Simulation summary

Crystal  Symmetry  Theory  Distance to the next valence band of its spin [eV]
triclinic CuSe6F2  P-1, no. 2  r2SCAN+rVV10  0.25
orthorhombic Cs2AgMnS4  Fddd, no. 70  r2SCAN+rVV10  0.00
monoclinic Mg3Co3(AsO4)4  P2_1/c, no. 14  r2SCAN+U  0.00
orthorhombic CaVSb2O8  Cmmm, no. 65  r2SCAN+U  0.88